Simulation summary

We ran diffusion Monte Carlo on cohesion (with LDA's fixed nodes, against r2SCAN) on rock-salt strontium telluride (Fm-3m, No. 225) and found that its DMC correction to E_coh is 0.04 eV/atom.
We ran diffusion Monte Carlo on cohesion (with LDA's fixed nodes, against r2SCAN) on Li4SrP2 (R-3m, No. 166) and found that its DMC correction to E_coh is -0.02 eV/atom.
We ran diffusion Monte Carlo on cohesion (with LDA's fixed nodes, against r2SCAN) on sinoite (disilicon dinitride oxide) and found that its DMC correction to E_coh is 0.06 eV/atom.